Calculated properties

We ran the learned potential PET-MAD, at its own relaxed structure and not DFT's on AcRe$_4$Al$_8$ (I4/mmm) and found that its volume V after geometry optimisation with a machine-learned force field is 17.13 Å³/atom, its formation energy from a machine learning potential at its own optimized geometries is -0.311 eV/atom and its ΔE$_{MLIP}$ vs. competing phases (all phases MLIP-relaxed) is 31 meV atom⁻¹.
When LiBi (Cmcm) is calculated with the learned potential PET-MAD, at its own relaxed structure and not DFT's, the volume V after geometry optimisation with a machine-learned force field is 24.72 Å³/atom, the formation energy from a machine learning potential at its own optimized geometries is -0.371 eV/atom and the ΔE$_{MLIP}$ vs. competing phases (all phases MLIP-relaxed) is 61 meV atom⁻¹.
We ran the learned potential PET-OMat, at its own relaxed structure and not DFT's on Ba$_7$CoN$_2$ (P4/mmm) and found that its volume V after geometry optimisation with a machine-learned force field is 41.04 Å³/atom, its formation energy from a machine learning potential at its own optimized geometries is -0.154 eV/atom and its ΔE$_{MLIP}$ vs. competing phases (all phases MLIP-relaxed) is 87 meV atom⁻¹.
When K$_3$Fe$_4$GaO$_8$ (P1) is calculated with the learned potential PET-OMATPES, at its own relaxed structure and not DFT's, the volume V after geometry optimisation with a machine-learned force field is 15.48 Å³/atom, the formation energy from a machine learning potential at its own optimized geometries is -1.590 eV/atom and the ΔE$_{MLIP}$ vs. competing phases (all phases MLIP-relaxed) is 115 meV atom⁻¹.
We ran the learned potential PET-MAD, at its own relaxed structure and not DFT's on Li$_8$SrPt (R$\bar{3}$m) and found that its volume V after geometry optimisation with a machine-learned force field is 20.53 Å³/atom, its formation energy from a machine learning potential at its own optimized geometries is -0.120 eV/atom and its ΔE$_{MLIP}$ vs. competing phases (all phases MLIP-relaxed) is 88 meV atom⁻¹.
When LiCu2S2 (R3m) is calculated with the learned potential PET-MAD, at its own relaxed structure and not DFT's, the volume V after geometry optimisation with a machine-learned force field is 15.56 Å³/atom, the formation energy from a machine learning potential at its own optimized geometries is -0.608 eV/atom and the ΔE$_{MLIP}$ vs. competing phases (all phases MLIP-relaxed) is 37 meV atom⁻¹.
When PtThCl (P$\bar{3}$m1) is calculated with the learned potential PET-MAD, at its own relaxed structure and not DFT's, the volume V after geometry optimisation with a machine-learned force field is 27.55 Å³/atom, the formation energy from a machine learning potential at its own optimized geometries is -1.741 eV/atom and the ΔE$_{MLIP}$ vs. competing phases (all phases MLIP-relaxed) is 117 meV atom⁻¹.
We ran the learned potential PET-MAD, at its own relaxed structure and not DFT's on ThIrAu (I4/mmm) and found that its volume V after geometry optimisation with a machine-learned force field is 21.26 Å³/atom, its formation energy from a machine learning potential at its own optimized geometries is -0.820 eV/atom and its ΔE$_{MLIP}$ vs. competing phases (all phases MLIP-relaxed) is 45 meV atom⁻¹.
When Hf$_2$NF$_2$ (P$\bar{3}$m1) is calculated with the learned potential PET-MAD, at its own relaxed structure and not DFT's, the volume V after geometry optimisation with a machine-learned force field is 13.37 Å³/atom, the formation energy from a machine learning potential at its own optimized geometries is -2.540 eV/atom and the ΔE$_{MLIP}$ vs. competing phases (all phases MLIP-relaxed) is 291 meV atom⁻¹.
When Y4NiC3 (Immm) is calculated with the learned potential PET-OMATPES, at its own relaxed structure and not DFT's, the volume V after geometry optimisation with a machine-learned force field is 18.06 Å³/atom, the formation energy from a machine learning potential at its own optimized geometries is -0.376 eV/atom and the ΔE$_{MLIP}$ vs. competing phases (all phases MLIP-relaxed) is 77 meV atom⁻¹.
When Cu3S2 (R-3m) is calculated with the learned potential PET-MAD, at its own relaxed structure and not DFT's, the volume V after geometry optimisation with a machine-learned force field is 18.76 Å³/atom, the formation energy from a machine learning potential at its own optimized geometries is -0.205 eV/atom and the ΔE$_{MLIP}$ vs. competing phases (all phases MLIP-relaxed) is 54 meV atom⁻¹.
We ran the learned potential PET-MAD, at its own relaxed structure and not DFT's on Ti$_2$Ta$_7$C$_6$ (R$\bar{3}$) and found that its volume V after geometry optimisation with a machine-learned force field is 12.58 Å³/atom, its formation energy from a machine learning potential at its own optimized geometries is -0.741 eV/atom and its ΔE$_{MLIP}$ vs. competing phases (all phases MLIP-relaxed) is 53 meV atom⁻¹.